Compound & Symmetry & Theory & Spin moment of U [μB] \\
\hline
U$_3$Si & I4/mcm & rev-vdW-DF2 & 0.00 \\